DFT results

[r²SCAN] Mo4Ta5Hf in No. 123: mean atoms-in-molecules (AIM) charge on Hf = 0.77 e, mean atoms-in-molecules (AIM) charge on Ta = 0.32 e, mean atoms-in-molecules (AIM) charge on Mo = -0.59 e
[r²SCAN] BiInMg14 in No. 187: formation enthalpy = -0.04 eV atom⁻¹
[r2SCAN+rVV10] LaSeCl in No. 62, 600 K: lattice thermal conductivity along the a axis = 1.4 W/m-K, κ_L,b = 1.3 W/m-K, lattice thermal conductivity κ_l in the c direction = 1.2 W/m-K
[r2SCAN, against HSE06's band edges] V2Zn4O9 in No. 4, Bi-for-vanadium substitution: donor CTL below the CB minimum = 3.30 eV, acceptor CTL w.r.t. VBM = 2.06 eV, ionization energy of the deepest defect level, measured from the nearer band edge = 1.94 eV, photon energy ħω_max at the maximum of the defect emission band = 1.06 eV, classical energy barrier to non-radiative capture at the defect = 0.28 eV
[r2SCAN+rVV10] Ge3Cl5F in No. 8: m*_DOS (electrons) = 2.7 mₑ, N_c at 300 K = 1.1e+20 cm⁻³, energy separation between the two lowest conduction bands = 0.15 eV, effective mass of a hole (m*_h) = 5.4 mₑ, hole DOS mass m_dh = 5.1 mₑ, effective DOS N_v (T = 300 K) = 2.9e+20 cm⁻³
[r2SCAN with HSE06 band edges] Ba4Ta2O9 in P63/m, interstitial H, in the growth that favours it most: midgap formation energy = 0.95 eV
[r2SCAN+rVV10] perovskite sodium antimonate in No. 62: formation enthalpy = -1.80 eV atom⁻¹
[r2SCAN+rVV10] C6H6CdN4O4 in No. 2: 2p orbital population per N atom (occupied states) = 3.1, occupied N 2p band center relative to the valence band maximum = -4.77 eV, 1s orbital population per H atom (occupied states) = 0.6, occupied H 1s band center relative to the valence band maximum = -6.60 eV